First-principles data

At the r²SCAN+rVV10 level, FrBiCl14 (P1) shows an energy above hull of 69 meV/atom, a density of 2.84 g/cm³ and a formation energy with spin-orbit coupling of -0.657 eV/atom.
According to GGA-PBEsol, Be3ZnSeTe3 (Pm) (biaxial ε∥ = +1%, (100) plane) has a lowest optical phonon at the zone centre (negative if imaginary) of 54.09 cm⁻¹.
At the HSE03 level, a TaCu(110) slab (P4/nmm) (d_slab = 7.9 Å) shows a computed band gap of 0.00 eV.
According to OFR2, AuBe5-type HfNi5 has a magnetic moment of 0.00 μB per atom.
At the r²SCAN+rVV10 level, TlIn3Al4Se8 (P-1) shows a density of 5.25 g/cm³, an energy above competing phases of 16 meV/atom, a cohesive energy of 3.76 eV/atom and a states at Fermi level of 0.07 per eV per atom.
At the r²SCAN+rVV10 with HSE06 band edges level, the Pb(111)/Ti-terminated CaTiO3(010) interface shows an electron barrier of 0.376 eV.
At the r²SCAN+rVV10 with HSE06 band edges level, the Pd(100)/Bi12GeO20(100) interface (remark: this method failed a lab check: a barrier's change between two metals on one substrate) shows a hole barrier of 2.00 eV.
At the r²SCAN level, Ca2Au (Pnma) shows an interband ε2 (0.5 eV) of 64, an interband ε2 (0.75 eV) of 37, an interband ε2 (1 eV) of 26, an interband ε2 (1.25 eV) of 24, an interband ε2 (1.5 eV) of 22 and an interband ε2 (2 eV) of 12.